Calculated properties

Crystal & Space group & Theory & Result \\
\hline
strontium rhodium germanide (SrRhGe3) & I4mm, tetragonal & DFT (LDA) & conventional cell volume 194.0 Å³; number of formula units Z 2; volume per atom 19.40 Å³ \\
Rb4NaYO4 & I222 & DFT (r2SCAN) & conventional cell volume 435.8 Å³; number of formula units Z 2 \\